Crystal & Symmetry & Case & Functional & Result \\
\hline
HfNbCGe & P-3m1 & -1.2% biaxial strain in the (11-20) plane & PBEsol & average DOS within approximately ±0.2 eV of the Fermi level 0.365 states/eV per atom; ΔE vs. the undeformed cell 4.603 meV atom⁻¹; mean in-plane stress σ∥ (positive = tensile) -4.024 GPa \\
Ca6GeSi2 & Immm & - & r2SCAN & Ca 3d projected DOS at the Fermi level (states/eV per Ca atom) 0.12; Ge 4s projected DOS at the Fermi level (states/eV per Ge atom) 0.021; Ge 4p projected DOS at the Fermi level (states/eV per Ge atom) 0.16; Si 3p projected DOS at the Fermi level (states/eV per Si atom) 0.11 \\
CsCu2Sc3Te6 & C2/m & conduction-band electrons & HSE06 with spin–orbit coupling & absolute Seebeck coefficient S(T = 300 K) at doping level N = 1e+18 cm⁻³ -523 μV K⁻¹; absolute Seebeck coefficient S(T = 300 K) at doping level N = 1e+19 cm⁻³ -327 μV K⁻¹; absolute Seebeck coefficient S(T = 300 K) at doping level N = 1e+20 cm⁻³ -153 μV K⁻¹; absolute Seebeck coefficient S(T = 300 K) at doping level N = 1e+21 cm⁻³ -43 μV K⁻¹ \\
Cs2Hf3Ge3TeO16 & Cm & - & r2SCANh & volume per atom 22 Å3/atom \\
Ca2Zn2P3 & C2/m & electrons & HSE06 with spin–orbit coupling & absolute Seebeck coefficient S(T = 900 K) at doping level N = 1e+18 cm⁻³ -526 μV K⁻¹; absolute Seebeck coefficient S(T = 900 K) at doping level N = 1e+19 cm⁻³ -423 μV K⁻¹; absolute Seebeck coefficient S(T = 900 K) at doping level N = 1e+20 cm⁻³ -227 μV K⁻¹; absolute Seebeck coefficient S(T = 900 K) at doping level N = 1e+21 cm⁻³ -49 μV K⁻¹ \\
pyrite-type MgSe2 & Pa-3 & - & r2SCAN & distance between nearest selenium atoms 2.38 Å; minimum Mg–Se interatomic distance 2.73 Å \\
Fm-3m ZrO2(111)/P63/mmc MoTe2(0001) & - & - & r2SCAN+rVV10 & work per unit area to separate the interface into two free surfaces 0.47 J/m^2; shortest film–substrate distance 3.44 Å; interface dipole potential step ΔV 0.44 eV \\
ordered Li2Hf0.5Ti0.5O3 & C2 & - & r2SCAN & calculated lowest direct energy gap with spin–orbit effects 3.92 eV \\